Pd12AuSn3 (P4/mmm) by DFT-r2SCAN => conventional cell volume (Z = 1) 254.6 Å³
hexagonal AlCuS2 (P6_3/mmc, hexagonal) by DFT (LDA) => conventional cell volume (8 atoms) 142.1 Å³
tetragonal CrO6Te (P4mm, tetragonal) by r²SCAN+rVV10 => unit cell volume (Z = 1) 101.4 Å³
cubic perovskite BaNbO3 by DFT-r2SCAN => conventional cell volume (5 atoms) 68.90 Å³, volume per atom 13.78 Å³
tetragonal BNiRh2Sc (P4/mmm, tetragonal) by SevenNet-0 (machine-learned potential) => unit-cell volume (5 atoms) 67.89 Å³
cubic CePt2 (Fd-3m, cubic) by HSE06+D3 => unit cell volume 445.7 Å³, number of formula units Z 8
HfCrZn11 (C2/m) by DFT-r2SCAN => volume of the conventional unit cell 382.5 Å³, number of formula units Z 2
rhombohedral In12S3Se (R-3m, rhombohedral) by PET-OMat-S (machine-learned potential) => conventional cell volume (hexagonal axes, 48 atoms) 1289 Å³
KTP-type AsKO5Ti by r²SCAN+D4 => cell volume V (64 atoms) 924.2 Å³
rhombohedral AsGa7N2P4 (R3m, rhombohedral) by DFT-r2SCAN => unit cell volume (hexagonal axes) 754.9 Å³, number of atoms in the cell 42
orthorhombic AuCsSe3U (Cmcm, orthorhombic) by r²SCAN+rVV10 => conventional cell volume (Z = 4) 711.1 Å³
NaAgCdGeO4 (I-4) by DFT-r2SCAN => unit cell volume 234.3 Å³, number of atoms in the cell 16
orthorhombic CoFe (Cmmm, orthorhombic) by MEAM (force field) => conventional cell volume 45.66 Å³, number of atoms in the cell 4
YAgOSe (P4/nmm) by DFT-r2SCAN => volume of the conventional unit cell (8 atoms) 146.4 Å³, volume per atom 18.30 Å³
hexagonal Au2Sn3 (P6_3/mmc, hexagonal) by PET-OMat-S (machine-learned potential) => volume of the unit cell (Z = 2) 250.8 Å³
wurtzite AlSb by DFT-r2SCAN => volume of the unit cell 118.2 Å³, number of formula units Z 2